When the Cr3Ge/InAs(001) metal-semiconductor junction is calculated with r2SCAN with HSE06 band edges (remark: this method failed its lab check), the n-type Schottky barrier height is -0.73 eV and the p-type Schottky barrier height is 0.98 eV.
We ran r2SCAN shifted to the HSE06 gap on GaPaS4 (I4_1/amd, No. 141) and found that its calculated absorption threshold measured from the band-gap energy is 0.06 eV, its E_onset (direct absorption, α = 10/μm) is 2.21 eV, its absorption coefficient at 589 nm from direct transitions is 3.4 per μm and its ideal solar cell efficiency for a 0.5 μm thick absorber with direct absorption only is 24.3 %.
We ran r²SCAN on Au3In4Sn2 (I-4m2, No. 119) (remark: doubtful) and found that its electronic density of states near the Fermi level (within about 0.4 eV) is 0.348 states/eV per atom.
We ran r2SCAN+U shifted to the HSE06 gap on CaTbMo2O8 (I-4, No. 82) and found that its long-wavelength refractive index is 2.22, its high-frequency dielectric constant is 4.95, its optical constant n at 589 nm is 2.10, its long-wavelength birefringence is 0.065, its 589 nm birefringence is 0.174 and its E_onset (direct absorption, α = 1/μm) is 1.59 eV.